orthorhombic Sr2ScAs2 (Ibam) by r2SCAN+rVV10 => total spin moment 0.00 μB per formula unit
rhombohedral BaSiF6 (R-3m) by r²SCAN => total spin moment 0.00 μB per formula unit
tetragonal PtSe (P42/mbc) by HSE06 => total spin moment 0.00 μB per formula unit
tetragonal Sr3Al2O6 (I4/mmm) by r2SCAN+rVV10 => total spin moment 0.00 μB per formula unit